With SevenNet-0 (machine-learned potential), we obtain for B2 W0.5Mo0.5 a unit cell volume of 32.13 Å³ and a number of atoms in the cell of 2. Calculations on Al2Mo [P-3m1, no. 164] with EAM (force field) (remark: doubtful) yield a volume of the conventional unit cell (Z = 1) of 53.25 Å³. Calculations on C15H8Cl5NO [P-1, no. 2] with r²SCAN+rVV10 yield a unit cell volume of 749.4 Å³ and a number of atoms in the cell of 60. With WC, we obtain for MgYPtGe2 [I-4m2, no. 119] a conventional cell volume of 186.5 Å³ and a number of atoms in the cell of 10. Calculations on UNiGa5 [P4/mmm, no. 123] with r2SCAN yield a volume of the unit cell of 120.9 Å³ and a number of atoms in the cell of 7. With HSE06, we obtain for BeHgZnCdS4 [Cm, no. 8] a unit cell volume of 334.8 Å³ and a number of atoms in the cell of 16. With r2SCAN, we obtain for SrFeAsO [P2_1/m, no. 11] a volume of the conventional unit cell (16 atoms) of 287.5 Å³. Calculations on cotunnite-type ZrO2 [Pnma] with r2SCAN yield a unit cell volume (Z = 4) of 121.3 Å³ and a volume per atom of 10.11 Å³.